CsRbCl2F8 in I-4 by r2SCAN meta-GGA => EFG Vzz (Cs) 0.77 ×10²¹ V/m², electric field gradient asymmetry η at the cesium nucleus 0.00, modulus of the cesium nuclear quadrupole coupling e²Qq/h 0.064 MHz, highest NQR transition frequency for Cs 0.014 MHz, EFG Vzz (Rb) 1.02 ×10²¹ V/m², electric field gradient asymmetry η at the rubidium nucleus 0.00
Ag2MgCoF6 in P21/c by r2SCAN+U => EFG Vzz (Ag) -2.99 ×10²¹ V/m², electric field gradient asymmetry η at the silver nucleus 0.14, EFG Vzz (Mg) 0.085 ×10²¹ V/m², electric field gradient asymmetry η at the magnesium nucleus 0.53, modulus of the magnesium nuclear quadrupole coupling e²Qq/h 0.408 MHz, highest NQR transition frequency for Mg 0.117 MHz
Ti2I3Br in Pmn21 by r2SCAN+U+rVV10 => EFG Vzz (Br) -4.07 ×10²¹ V/m², electric field gradient asymmetry η at the bromine nucleus 0.68, modulus of the bromine nuclear quadrupole coupling e²Qq/h 30.4 MHz, highest NQR transition frequency for Br 16.3 MHz
RbAgMg2F6 in P4/mmm by r2SCAN meta-GGA => EFG Vzz (Mg) -0.079 ×10²¹ V/m², electric field gradient asymmetry η at the magnesium nucleus 0.00, modulus of the magnesium nuclear quadrupole coupling e²Qq/h 0.382 MHz, highest NQR transition frequency for Mg 0.115 MHz